Simulation summary

film of cubic ScAuSn(110) on cubic ZnSe(110) by r²SCAN+rVV10 with HSE06 band edges → valence band offset of ScAuSn with respect to ZnSe 1.81 eV, conduction band offset of ScAuSn with respect to ZnSe -0.376 eV
film of orthorhombic Y3TaO7(100) on TiO2(101) (I41/amd) by r²SCAN+rVV10 with HSE06 band edges → valence band offset of Y3TaO7 with respect to TiO2 0.66 eV, conduction band offset of Y3TaO7 with respect to TiO2 2.13 eV
film of PuBr3-type DyCl3(021) on cubic CeO2(111) by r²SCAN+rVV10 with HSE06 band edges (remark: 4f levels left out) → valence band offset of DyCl3 with respect to CeO2 0.05 eV, conduction band offset of DyCl3 with respect to CeO2 1.36 eV
I-42m Zr3GeO8(001) on P21 HfZrO4(001) [ferroelectric hafnia (100)] by r²SCAN+rVV10 with HSE06 band edges → valence band offset of Zr3GeO8 with respect to HfZrO4 -0.22 eV, conduction band offset of Zr3GeO8 with respect to HfZrO4 -0.23 eV
Fm-3m Ba2MgWO6(111) on P63/mmc MoSe2(0001) by r²SCAN+rVV10 with HSE06 band edges → valence band offset of Ba2MgWO6 with respect to MoSe2 0.0130 eV, conduction band offset of Ba2MgWO6 with respect to MoSe2 2.90 eV
Fm-3m CaF2(111) on R-3m YOF(0001) by r²SCAN+rVV10 with HSE06 band edges → valence band offset of CaF2 with respect to YOF -2.80 eV, conduction band offset of CaF2 with respect to YOF 0.0330 eV
R-3m RbHoS2(11-20) on Pnma GeSe(100) by r²SCAN+rVV10 with HSE06 band edges (remark: 4f levels left out) → valence band offset of RbHoS2 with respect to GeSe -1.42 eV, conduction band offset of RbHoS2 with respect to GeSe 0.406 eV
film of tetragonal Rb2HgO2(101) on zircon-type YVO4(100) by r²SCAN+rVV10 with HSE06 band edges → valence band offset of Rb2HgO2 with respect to YVO4 2.32 eV, conduction band offset of Rb2HgO2 with respect to YVO4 1.26 eV
film of cubic SrF2(111) on cubic NaBr(100) by r²SCAN+rVV10 with HSE06 band edges → valence band offset of SrF2 with respect to NaBr -2.84 eV, conduction band offset of SrF2 with respect to NaBr 0.896 eV
film of γ-Mg2GeO4(110) on orthorhombic perovskite BaTiO3(010) by r²SCAN+rVV10 with HSE06 band edges → valence band offset of Mg2GeO4 with respect to BaTiO3 -0.41 eV, conduction band offset of Mg2GeO4 with respect to BaTiO3 1.32 eV
film of rhombohedral MgCN2(01-12) on scheelite-type CaWO4(001) by r²SCAN+rVV10 with HSE06 band edges → valence band offset of MgCN2 with respect to CaWO4 2.54 eV, conduction band offset of MgCN2 with respect to CaWO4 1.99 eV
film of cubic InAs(100) on tetragonal RbN3(001) by r²SCAN+rVV10 with HSE06 band edges → valence band offset of InAs with respect to RbN3 1.55 eV, conduction band offset of InAs with respect to RbN3 -3.72 eV